[DFT-r2SCAN] hexagonal Y₂ZnC (space group P6₃/mmc): C-site V_zz = 0.49 ×10²¹ V/m², C quadrupolar asymmetry parameter η_Q = 0.00